Computed values

With r2SCAN, we obtain for monoclinic Cu4NiGe2S7 (C2) a largest spin moment within a sphere of 1.20 μB.
Calculations on tetragonal CuAlAt4 (I-4) with r2SCAN+rVV10 yield a field gradient Vzz (Cu) of -0.31 ×10²¹ V/m², a field gradient's asymmetry (Cu) of 0.00, a quadrupole coupling size (Cu) of 1.63 MHz, a highest NQR line (Cu) of 0.816 MHz, a field gradient Vzz (Al) of 0.21 ×10²¹ V/m² and a field gradient's asymmetry (Al) of 0.00.
Calculations on monoclinic LiCuCl4 (P2_1/c) with r2SCAN+rVV10 yield an energy above hull of 43 meV/atom, a cohesive energy of 2.94 eV/atom and a density of 2.89 g/cm³.
Calculations on Li(110) [Im-3m] on an ErMg(110) [Pm-3m] substrate, coincidence cell 2 with r2SCAN+rVV10 yield a work of separation of 1.40 J/m², a shortest distance across of 2.92 Å and a contact potential of -0.563 eV.
Calculations on orthorhombic BaNiN (Pnma) with HSE06 yield a sizes of the largest moments within atomic spheres (Ni) of 0.77 μB and a sizes of the largest moments within atomic spheres (N) of 0.18 μB.
Calculations on Y on Al's site in α-Al2O3 (R-3c) with r2SCAN with HSE06 band edges yield an emission width at 300 K (electron capture at charge +1) of 0.89 eV.
With r2SCAN for the defects, against the other code's G0W0 band edges, we obtain for monoclinic InNb3O9 (P2_1) a p-type doping limit above G0W0's valence-band top of 2.44 eV and a n-type doping limit below G0W0's conduction-band bottom of 0.24 eV.
With r2SCAN, we obtain for Mg5Rh6As (Immm) an energy of formation of -0.6 eV per atom.
Calculations on rhombohedral PdPt2In4 (R-3m) with r2SCAN yield a colour CIELAB (L*) of 81, a colour CIELAB (a*) of 0.00, a colour CIELAB (b*) of 5 and a colour CIELAB (C*) of 5.
With PBEsol, we obtain for orthorhombic Ni3Cu (Pmmm) a resistivity at 300 K (a) of 2.3 μΩ cm, a resistivity at 300 K (b) of 2.4 μΩ cm and a resistivity at 300 K (c) of 2.5 μΩ cm.
With r2SCAN+rVV10, we obtain for TeS2O8 (C2/m) a mean electron mass of 1.00 electron masses.
With r2SCAN+rVV10, we obtain for Cs2Mg(SCN)4·2H2O (C2/c) a bulk over shear modulus of 2.35, a longitudinal sound speed of 3.45 km/s, a transverse sound speed of 1.80 km/s, a mean sound speed of 2.01 km/s, a Debye temperature of 232 K and a minimum lattice thermal conductivity of 0.59 W/(m K).